Compound & Space group & Functional & Interband contribution to ε$_2$ at 3 eV & Interband contribution to ε$_2$ at 5 eV \\
\hline
PdAg2Au6 & C2/m & r2SCAN meta-GGA & 7.8 & 5.1 \\